When AuCu3Zr4 (Pmm2) is calculated with DFT-r2SCAN, the density of states at the Fermi energy is 0.91 per eV per atom. When IrRh3La8 (Cm) is calculated with DFT-r2SCAN, the density of states at the Fermi energy is 0.93 per eV per atom. We ran DFT-r2SCAN on GaCo2Mg3 (Fd-3m) and found that its density of states at the Fermi energy is 0.40 per eV per atom. When ZnAg3Y2 (Pmm2) is calculated with DFT-r2SCAN, the density of states at the Fermi energy is 0.66 per eV per atom. We ran DFT-r2SCAN on AuAg7Pd4 (P-1) and found that its density of states at the Fermi energy is 0.30 per eV per atom. When Mg5Ni6Sn (Cmmm) is calculated with DFT-r2SCAN, the density of states at the Fermi energy is 0.57 per eV per atom. When BaPt3P3 (Pm-3n) is calculated with DFT-r2SCAN, the density of states at the Fermi energy is 0.60 per eV per atom. We ran DFT-r2SCAN on AlMn5Nb2B2 (P4/mbm) and found that its density of states at the Fermi energy is 0.35 per eV per atom. We ran DFT-r2SCAN on Al2Au8Sc (C2/m) and found that its density of states at the Fermi energy is 0.26 per eV per atom. We ran DFT-r2SCAN on Sn3ZnIr2Ba2 (Cm) and found that its density of states at the Fermi energy is 0.43 per eV per atom. When ZrN (P63/mmc) is calculated with DFT-r2SCAN, the density of states at the Fermi energy is 0.25 per eV per atom. When low-temperature Sn2Ni3 is calculated with DFT-r2SCAN, the density of states at the Fermi energy is 0.58 per eV per atom. We ran DFT-r2SCAN on Rh6PrGe4 (P-6m2) and found that its density of states at the Fermi energy is 0.35 per eV per atom. We ran r²SCAN+rVV10 on NiNbSe3 (P21/m) and found that its density of states at the Fermi energy is 0.43 per eV per atom. We ran DFT-r2SCAN on Zn3Zr3C (Fd-3m) and found that its density of states at the Fermi energy is 0.70 per eV per atom. When WTi4C5 (R-3m) is calculated with DFT-r2SCAN, the density of states at the Fermi energy is 0.20 per eV per atom. We ran DFT-r2SCAN on La2Co7 (P63/mmc) and found that its density of states at the Fermi energy is 1.00 per eV per atom. We ran DFT-r2SCAN on Cr4RuPd (F-43m) and found that its density of states at the Fermi energy is 0.53 per eV per atom. When ZrI3 (P63/mcm) is calculated with r²SCAN+rVV10, the density of states at the Fermi energy is 0.35 per eV per atom. When AlAg2La3 (P-3m1) is calculated with DFT-r2SCAN, the density of states at the Fermi energy is 0.89 per eV per atom. When Al3Au8Ag2 (Cmmm) is calculated with DFT-r2SCAN, the density of states at the Fermi energy is 0.30 per eV per atom. We ran DFT-r2SCAN on Ca4AgGa3 (Pmm2) and found that its density of states at the Fermi energy is 0.61 per eV per atom. When Rh2ZrHf3 (P4/mmm) is calculated with DFT-r2SCAN, the density of states at the Fermi energy is 0.69 per eV per atom. When VMo2 (Cmcm) is calculated with DFT-r2SCAN, the density of states at the Fermi energy is 0.52 per eV per atom. When In2Pt3PdLa2 (P3m1) is calculated with DFT-r2SCAN, the density of states at the Fermi energy is 0.47 per eV per atom. When NbTiHf2N (P4/mmm) is calculated with DFT-r2SCAN, the density of states at the Fermi energy is 0.57 per eV per atom. We ran r²SCAN+U+rVV10 on MnBr2Cl (Pnna) and found that its density of states at the Fermi energy is 0.39 per eV per atom. When ZnHf2 (I4/mmm) is calculated with DFT-r2SCAN, the density of states at the Fermi energy is 0.67 per eV per atom. When Pt2Ca3Ge3 (Cmcm) is calculated with DFT-r2SCAN, the density of states at the Fermi energy is 0.46 per eV per atom. We ran r²SCAN+rVV10 on Ba6Sb2NSe (P21/c) and found that its density of states at the Fermi energy is 0.38 per eV per atom. We ran DFT-r2SCAN on CoSc6Sb2 (P-62m) and found that its density of states at the Fermi energy is 0.60 per eV per atom. When Au3ZrSc2 (P2/m) is calculated with DFT-r2SCAN, the density of states at the Fermi energy is 0.72 per eV per atom.